When B₆BrK₃O₁₀ [No. 160] is calculated with DFT (r2SCAN), the highest phonon frequency is 1461 cm-1, the highest longitudinal phonon frequency at gamma is 1436 cm-1, the mean phonon frequency is 581 cm-1, the Debye temperature of the mean phonon frequency is 1114 K, the widest phonon gap is 118 cm-1 and the zero point energy is 108.0 meV/atom.
When double perovskite O₆Sr₂UZn is calculated with DFT (r2SCAN), the highest phonon frequency is 734 cm-1, the mean phonon frequency is 274 cm-1, the Debye temperature of the mean phonon frequency is 525 K, the widest phonon gap is 45 cm-1, the zero point energy is 50.9 meV/atom and the isochoric specific heat at 298 K is 0.366 J/(g K).